DFT results

1. monoclinic NiIn2Sb3 (P2, monoclinic): r2SCAN+rVV10 volume of the conventional unit cell (72 atoms) 2066 Å³
2. hexagonal TiMoC2 (P63/mmc, hexagonal): r²SCAN volume of the conventional unit cell 80.64 Å³, number of formula units Z 2
3. cubic In2O (indium suboxide) (Pn-3m, cubic): GGA-PBEsol volume of the conventional unit cell (6 atoms) 126.1 Å³
4. rhombohedral NaLi5MgTe4 (R3m, rhombohedral): optB86b-vdW volume of the conventional unit cell (hexagonal axes) 840.5 Å³, number of formula units Z 3
5. monoclinic Ba16LaCu7TaTe7O48 (P2/m, monoclinic): r2SCAN+U volume of the conventional unit cell (80 atoms) 1118 Å³, volume per atom 13.98 Å³
6. tetragonal Zr4TaN4 (I4/m, tetragonal): r2SCAN+rVV10 volume of the conventional unit cell 231.5 Å³, number of atoms in the cell 18
7. monoclinic CaMg2S3 (C2/m, monoclinic): r²SCAN volume of the conventional unit cell 466.1 Å³, number of atoms in the cell 24, volume per atom 19.42 Å³
8. HfWC (P3m1): GGA-PBEsol volume of the conventional unit cell (Z = 1) 41.33 Å³
9. YMn2H6 (F-43m): r²SCAN volume of the conventional unit cell 293.8 Å³, number of formula units Z 4, volume per atom 8.160 Å³
10. B2 cobalt monosilicide: PW91 volume of the conventional unit cell 21.84 Å³, number of atoms in the cell 2
11. Mg2Pt (C2/c): PET-OMAD-S (machine-learned potential) volume of the conventional unit cell (Z = 4) 199.4 Å³
12. Tm3InN (Pm-3m): r²SCAN volume of the conventional unit cell (Z = 1) 103.8 Å³